{"formula": "SrB2Te4", "sg": "#66", "xc": "r²SCAN", "lowest optical phonon at the zone centre (negative if imaginary) [cm⁻¹]": 40.22, "mean lattice thermal conductivity at 300 K [W/(m K)]": 2.819, "mean lattice thermal conductivity at 300 K with a single isotope of each element [W/(m K)]": 2.928}
{"formula": "VFe14Si", "sg": "Cmmm", "xc": "r²SCAN", "states at the Fermi level per eV per atom of its element (V 3d)": 0.42, "states at the Fermi level per eV per atom of its element (Fe 3d)": 0.49, "states at the Fermi level per eV per atom of its element (Si 3p)": 0.20}
{"formula": "ordered Ba0.5Sr0.5FeC3", "sg": "#225", "xc": "PBEsol+SOC", "density of states within about 0.2 eV of the Fermi level [states/eV per atom]": 0.868, "largest spin moment on one atom [μB]": 0.934, "largest orbital moment on one atom, in size [μB]": 0.003}
{"formula": "C18H12N4", "sg": "#2", "xc": "HSE06+D3", "mean electron mass [electron masses]": 1.67}
{"formula": "TaNiPtZn", "sg": "F-43m", "xc": "r²SCAN", "plasma frequency [eV]": 4.19, "rms Fermi velocity [×10⁵ m/s]": 3.61, "resistivity times mean free path [×10⁻¹⁶ Ω m²]": 10.6}
{"formula": "face-centered cubic Al(111)/trigonal SrSb2O6(10-11) stack", "xc": "r²SCAN+rVV10", "shortest distance across [Å]": 1.79, "interface dipole [eV]": -0.227}
{"formula": "MnAl4N5", "sg": "#82", "xc": "r²SCAN", "density [g/cm³]": 3.62, "energy above competing phases [meV/atom]": 146, "cohesive energy [eV/atom]": 5.43}
{"formula": "Cs6K3GaSb4", "sg": "P63/mmc", "case": "at 300 K", "xc": "r²SCAN+rVV10", "lattice thermal conductivity (a) [W/(m K)]": 0.53, "lattice thermal conductivity (b) [W/(m K)]": 0.53, "lattice thermal conductivity (c) [W/(m K)]": 0.44}
{"formula": "MnNi4", "sg": "#87", "xc": "MACE-MPA-0 (machine-learned potential)", "lowest optical phonon at the zone centre (negative if imaginary) [cm⁻¹]": 157.8}
{"formula": "BaH2TeO2F4", "sg": "#31", "xc": "r²SCAN", "elastic constant (C44) [GPa]": 8.7, "elastic constant (C55) [GPa]": 16.5, "elastic constant (C66) [GPa]": 12.9}
{"formula": "vacancy-ordered double perovskite Cs2TeBr6", "case": "on the r2SCAN+rVV10 structure", "xc": "G0W0 from r²SCAN", "calculated least direct gap [eV]": 3.76}
{"formula": "TaV3Se8", "sg": "#166", "xc": "r²SCAN + spin-orbit coupling", "orbital moments (spins along c, V) [μB]": -0.025}
{"formula": "AuAlTe2", "sg": "Ibam", "xc": "r²SCAN + spin-orbit coupling", "undoped Seebeck coefficient (600 K) [μV/K]": -188, "undoped Seebeck coefficient (900 K) [μV/K]": -147}
{"formula": "AgRu(PO4)2", "sg": "#12", "xc": "r²SCAN", "log moment slope with log volume": -0.13, "hydrostatic bulk modulus [GPa]": 33.3}
{"formula": "Sr2GaMoO6", "sg": "#14", "case": "neutral O vacancy defect, site 4e at 0.29 -0.0 0.25, O-rich", "xc": "r²SCAN+U", "change of net moment [μB]": 2}
{"formula": "Cs3La2PuSe6", "sg": "#12", "xc": "r²SCAN+rVV10", "energy of formation [eV per atom]": -2.00}
{"formula": "PbTi3O7", "sg": "P21/m", "case": "+1.5% uniaxial strain along [010]", "xc": "GGA-PBEsol", "calculated smallest direct gap [eV]": 2.404}
{"formula": "Ba2Cu3CmO6", "sg": "#123", "xc": "r²SCAN+U", "volume [Å³ per atom]": 15.0}
{"formula": "NbRhGe", "sg": "#216", "xc": "r²SCAN", "strongest infrared line [cm-1]": 243, "strongest infrared line's intensity [km/mol]": 1583, "total infrared intensity [km/mol]": 1601, "highest polar longitudinal frequency [cm-1]": 290}
{"formula": "Sr3Au2Al3", "sg": "#63", "xc": "r²SCAN", "nearest neighbours (Au–Al) [Å]": 2.61, "nearest neighbours (Sr–Al) [Å]": 3.23, "nearest neighbours (Sr–Au) [Å]": 3.33}
{"formula": "VCo6Ga5", "sg": "#65", "xc": "r²SCAN", "states at the Fermi level [per eV per atom]": 0.35}
{"formula": "BaCuZn2", "sg": "Cmcm", "case": "+1.5% uniaxial strain along [100], other dimensions held", "xc": "TM", "density of states within about 0.2 eV of the Fermi level [states/eV per atom]": 0.527}
{"formula": "ZrRuIrIn", "sg": "#216", "xc": "r²SCAN", "states at Fermi level with spin-orbit coupling [per eV per atom]": 0.08}
{"formula": "tetragonal TaO2(100)/rutile-type RuO2(100) stack", "xc": "r²SCAN+rVV10", "work of separation [J/m²]": 3.58, "shortest distance across [Å]": 1.81, "contact potential [eV]": -0.873}
{"formula": "Au8Zn2Al", "sg": "#12", "xc": "r²SCAN", "resistivity times mean free path along worst axis [×10⁻¹⁶ Ω m²]": 14.4}
{"formula": "cubic ZnTe", "case": "Al-on-Zn substitution adjacent to a Te vacancy defect", "xc": "HSE", "remark": "Al_Zn–v_Te can rearrange into a lower defect", "metastable transition level above valence band (+3/+2) [eV]": 0.43, "metastable transition level below conduction band (+3/+2) [eV]": 1.80, "metastable transition level above valence band (+2/+1) [eV]": 0.38, "metastable transition level below conduction band (+2/+1) [eV]": 1.86}
{"formula": "tetragonal CuInS2(101) grown on tetragonal ZnGeP2(101), coincidence cell 2", "xc": "r²SCAN+rVV10 with dielectric-dependent hybrid r²SCAN band edges", "remark": "this method missed its lab check", "valence offset (film less substrate) [eV]": -0.34, "conduction offset (film less substrate) [eV]": -1.06}
{"formula": "Ca3PtO6", "sg": "#148", "xc": "r²SCAN", "sizes of spin moments (with spin-orbit coupling, Pt) [μB]": 0.43, "sizes of spin moments (with spin-orbit coupling, O) [μB]": 0.12, "net spin moment (with spin-orbit coupling) [μB per formula unit]": 1.37}
{"formula": "SrCuSF", "sg": "P4/nmm", "case": "F on S's site, in the growth that favours it most", "xc": "r²SCAN with HSE06 band edges", "formation energy with Fermi level at valence band top (charge +1) [eV]": 1.05, "formation energy with Fermi level at valence band top (charge 0) [eV]": 2.66, "formation energy with Fermi level at valence band top (charge -1) [eV]": 3.84}
{"formula": "Th2Se3", "sg": "#62", "xc": "r²SCAN+rVV10", "mean Bader basin volume (Th) [Å³]": 23.4, "mean Bader basin volume (Se) [Å³]": 28.0}
{"formula": "Sc5Ga2Sb2", "sg": "#64", "xc": "r²SCAN", "root-mean-square Fermi velocity [10⁵ m/s]": 1.78, "plasma frequency along a [eV]": 0.82, "plasma frequency along b [eV]": 1.30, "plasma frequency along c [eV]": 1.44}
{"formula": "InAlTe3", "sg": "#9", "case": "native Te interstitial", "xc": "r²SCAN+rVV10 with HSE06 band edges", "unpaired electrons (charge +2)": 0.00, "unpaired electrons (charge +1)": 1, "unpaired electrons (charge 0)": 0.00, "unpaired electrons (charge -2)": 0.00}